Calculated properties

orthorhombic Cs<sub>3</sub>PO<sub>4</sub> (space group Pnma) / r²SCAN / vibrational entropy (50 K) 53.6 J/(mol K) / vibrational entropy (100 K) 119.2 J/(mol K) / vibrational entropy (200 K) 204.8 J/(mol K) / vibrational entropy (298 K) 263.2 J/(mol K) / vibrational entropy (600 K) 383.2 J/(mol K) / vibrational entropy (1000 K) 479.2 J/(mol K)
monoclinic FeSbTe (space group P2<sub>1</sub>/c) / r²SCAN / vibrational entropy (50 K) 9.3 J/(mol K) / vibrational entropy (100 K) 33.6 J/(mol K) / vibrational entropy (200 K) 74.1 J/(mol K) / vibrational entropy (298 K) 101.4 J/(mol K) / vibrational entropy (600 K) 152.1 J/(mol K) / vibrational entropy (1000 K) 189.9 J/(mol K)
orthorhombic SrAg<sub>2</sub>SnSe<sub>4</sub> (space group I222) / r2SCAN+rVV10 / vibrational entropy (50 K) 76.8 J/(mol K) / vibrational entropy (100 K) 168.0 J/(mol K) / vibrational entropy (200 K) 288.0 J/(mol K) / vibrational entropy (298 K) 364.0 J/(mol K) / vibrational entropy (600 K) 500.8 J/(mol K) / vibrational entropy (1000 K) 602.4 J/(mol K)
orthorhombic Cs<sub>2</sub>PdAs<sub>2</sub> (space group Cmcm) / r2SCAN+rVV10 / vibrational entropy (50 K) 56.5 J/(mol K) / vibrational entropy (100 K) 117.0 J/(mol K) / vibrational entropy (200 K) 193.5 J/(mol K) / vibrational entropy (298 K) 241.0 J/(mol K) / vibrational entropy (600 K) 327.0 J/(mol K) / vibrational entropy (1000 K) 390.5 J/(mol K)